Calculated properties

1. Ga₄IrRh₃ (#123): DFT-r2SCAN volume of the conventional unit cell 109.0 Å³, number of atoms in the cell 8, volume per atom 13.62 Å³
2. Ga₂TiMg (#123): PET-MAD-S 1.6 (machine-learned potential) cell volume V 65.34 Å³, number of atoms in the cell 4
3. Al₂FeLa₃O₉ (#65): MACE-MPA-0 (machine-learned potential) volume of the unit cell 344.1 Å³, number of atoms in the cell 30
4. Cu₃Ti (#221): DFT-r2SCAN unit cell volume 52.38 Å³, number of formula units Z 1
5. BiAuLu (#216): r²SCAN+rVV10 volume of the conventional unit cell (12 atoms) 312.6 Å³
6. MoAlAc₂O₆ (#225): DFT-r2SCAN unit cell volume (Z = 4) 502.8 Å³
7. C10H8N2O8Se2V2 (P-1): r²SCAN+rVV10 volume of the conventional unit cell (Z = 2) 705.9 Å³, volume per atom 11.03 Å³
8. ZnTa₄GeC₂ (#187): rSCAN unit cell volume 113.4 Å³, number of formula units Z 1
9. HfCo2BSi (I4mm): PET-OMat-S (machine-learned potential) cell volume (Z = 2) 117.0 Å³
10. Se3S5 (I4/mmm): DFT-PBE unit cell volume (16 atoms) 309.3 Å³, volume per atom 19.33 Å³
11. Sr2NBr (R-3m): DFT (LDA) cell volume V (hexagonal axes) 273.8 Å³, number of formula units Z 3
12. KSrSb (P63/mmc): DFT-PBEsol cell volume V (Z = 2) 204.1 Å³